First-principles data

Within r²SCAN, LaNbSe4 (P2/c, no. 13) is found to have a frequency of the lowest Γ-point optical mode (negative values denote imaginary frequencies) of 43.42 1/cm.
Within r²SCAN, ordered In0.75Al0.25Sb0.5As0.5 (C2, no. 5) (at 0.5 GPa) is found to have a frequency of the lowest Γ-point optical mode (negative values denote imaginary frequencies) of 51.07 1/cm.
Within GGA-PBEsol, ordered In0.5Al0.5P0.5Sb0.5 (R3m, no. 160) ((0001) biaxial strain, ε = -3.6%) is found to have a frequency of the lowest Γ-point optical mode (negative values denote imaginary frequencies) of 42.56 1/cm.
Within GGA-PBEsol, Cs2SrOsO6 (Fm-3m, no. 225) is found to have a frequency of the lowest Γ-point optical mode (negative values denote imaginary frequencies) of 82.09 1/cm and a birefringence (n_e − n_o) of 0.000.
AlB4N5 (I-4m2, no. 119) (at 10 GPa) was studied in GGA-PBEsol, where its frequency of the lowest Γ-point optical mode (negative values denote imaginary frequencies) equals 241.5 1/cm, its orientation-averaged phonon thermal conductivity at 300 K equals 282.2 W/(m·K), its lattice thermal conductivity perpendicular to the c axis at 300 K equals 348.3 W/(m·K) and its isotropic average of the lattice thermal conductivity tensor at 300 K in the absence of isotopic disorder equals 328.5 W/(m·K).
Ti4Ni4In2BiSb (I-4, no. 82) ((001) biaxial strain, ε = -0.5%) was studied in HSEsol, where its frequency of the lowest Γ-point optical mode (negative values denote imaginary frequencies) equals 95.13 1/cm.
ordered Y2Se1.5S1.5 (Pmc21, no. 26) was studied in PET-OMat-S (machine-learned potential), where its frequency of the lowest Γ-point optical mode (negative values denote imaginary frequencies) equals 45.29 1/cm.
Within HSE06, barium monoferrite (BaFe2S4) (I4/m, no. 87) is found to have a frequency of the lowest Γ-point optical mode (negative values denote imaginary frequencies) of -47.01 1/cm.
Ba3CaSe4 (P4/mmm) was studied in GGA-PBEsol, where its frequency of the lowest Γ-point optical mode (negative values denote imaginary frequencies) equals 38.24 1/cm, its mean clamped-ion dielectric constant equals 5.603, its directionally averaged long-wavelength refractive index equals 2.367 and its birefringence (n_e − n_o) equals 0.004.
Within HSE06, La3Cd2 (I4/mmm, no. 139) is found to have a frequency of the lowest Γ-point optical mode (negative values denote imaginary frequencies) of 51.91 1/cm.
CoB (P-6m2) (on the lattice of RuB) was studied in GGA-PBEsol, where its frequency of the lowest Γ-point optical mode (negative values denote imaginary frequencies) equals 341.1 1/cm.
NaGaSnO4 (I-4) was studied in LDA (remark: doubtful: it relaxed to a cell whose proportions differ from the given one's by over 8%), where its frequency of the lowest Γ-point optical mode (negative values denote imaginary frequencies) equals 153.5 1/cm.
ZrNi2Cu3 (P6/mmm, no. 191) was studied in GGA-PBEsol, where its frequency of the lowest Γ-point optical mode (negative values denote imaginary frequencies) equals 41.77 1/cm, its ab-plane electron-phonon resistivity at 300 K equals 22.56 micro-ohm cm, its e-ph resistivity at 300 K (I ∥ c) equals 8.821 micro-ohm cm, its electron-phonon coupling strength λ equals 0.240 and its electronic mean free path ℓ at 300 K equals 9.038 nm.
TaZr2MoP4 (Pmm2, no. 25) was studied in GGA-PBEsol, where its frequency of the lowest Γ-point optical mode (negative values denote imaginary frequencies) equals 71.78 1/cm, its electron-phonon coupling strength λ equals 0.480 and its electronic mean free path ℓ at 300 K equals 2.730 nm.
Within r²SCAN, TaNb2Au6 (R-3m, no. 166) (at 8 GPa) is found to have a frequency of the lowest Γ-point optical mode (negative values denote imaginary frequencies) of 54.14 1/cm.
AlZn3 (R-3m, no. 166) was studied in HSE06 (remark: doubtful: it relaxed to a cell whose proportions differ from the given one's by over 8%), where its frequency of the lowest Γ-point optical mode (negative values denote imaginary frequencies) equals 80.09 1/cm.
Ti3ZnCo2 (P4/mmm, no. 123) was studied in HSE06, where its frequency of the lowest Γ-point optical mode (negative values denote imaginary frequencies) equals 71.81 1/cm.
Within PET-OMAD-S (machine-learned potential), Y2C3N6 (C2/m, no. 12) ((001) biaxial strain, ε = -4.5%) is found to have a frequency of the lowest Γ-point optical mode (negative values denote imaginary frequencies) of 115.3 1/cm.
Within r²SCAN, ordered Zn0.5Cd0.5Ga2O4 (C2/m, no. 12) is found to have a frequency of the lowest Γ-point optical mode (negative values denote imaginary frequencies) of 78.09 1/cm, a mean clamped-ion dielectric constant of 4.160 and a directionally averaged long-wavelength refractive index of 2.040.
Within PET-OMat-S (machine-learned potential), B6PAs3Sb2 (P3m1, no. 156) is found to have a frequency of the lowest Γ-point optical mode (negative values denote imaginary frequencies) of 70.57 1/cm.
Within rev-vdW-DF2, rock-salt zirconium carbide (Fm-3m, no. 225) (uniaxial strain ε = -1% along [111]) is found to have a frequency of the lowest Γ-point optical mode (negative values denote imaginary frequencies) of 426.2 1/cm.
NiPt (P4/mmm, no. 123) (constrained to the RuPt lattice) was studied in GGA-PBEsol, where its frequency of the lowest Γ-point optical mode (negative values denote imaginary frequencies) equals 131.5 1/cm.
BaLaCuS3 (Cmcm) was studied in GGA-PBEsol, where its frequency of the lowest Γ-point optical mode (negative values denote imaginary frequencies) equals 55.16 1/cm, its mean clamped-ion dielectric constant equals 6.828 and its directionally averaged long-wavelength refractive index equals 2.613.
NaH2SI (Pmma, no. 51) was studied in PET-OMat-S (machine-learned potential), where its frequency of the lowest Γ-point optical mode (negative values denote imaginary frequencies) equals 37.26 1/cm.
Nb2Cu (I4/mcm, no. 140) was studied in r²SCAN, where its frequency of the lowest Γ-point optical mode (negative values denote imaginary frequencies) equals 94.23 1/cm.
NbV3Ni8 (Immm, no. 71) ((001) biaxial strain, ε = +0.5%) was studied in CHGNet 0.3.0 (machine-learned potential), where its frequency of the lowest Γ-point optical mode (negative values denote imaginary frequencies) equals -95.86 1/cm.
Within GGA-PBEsol, KNi2IO6 (R3) (remark: not the ground state) is found to have a frequency of the lowest Γ-point optical mode (negative values denote imaginary frequencies) of 32.65 1/cm.
LaZrCo2Ge2 (P-3m1) was studied in MACE-MPA-0 (machine-learned potential), where its frequency of the lowest Γ-point optical mode (negative values denote imaginary frequencies) equals 91.53 1/cm.
Within PET-OMat-S (machine-learned potential), TaRh2Ni (P4/mmm, no. 123) is found to have a frequency of the lowest Γ-point optical mode (negative values denote imaginary frequencies) of 122.3 1/cm.
ordered Mg0.25Zn0.75S (R3m, no. 160) (constrained to the MgZn3Se4 lattice) was studied in GGA-PBEsol, where its frequency of the lowest Γ-point optical mode (negative values denote imaginary frequencies) equals 53.89 1/cm.
tolovkite (IrSbS) was studied in r²SCAN, where its frequency of the lowest Γ-point optical mode (negative values denote imaginary frequencies) equals 109.6 1/cm, its orientation-averaged phonon thermal conductivity at 300 K equals 21.87 W/(m·K) and its isotropic average of the lattice thermal conductivity tensor at 300 K in the absence of isotopic disorder equals 22.17 W/(m·K).
Within HISS, Sr2AuO4 (I4/mmm) (on the lattice of Sr2CuO4) is found to have a frequency of the lowest Γ-point optical mode (negative values denote imaginary frequencies) of 131.3 1/cm.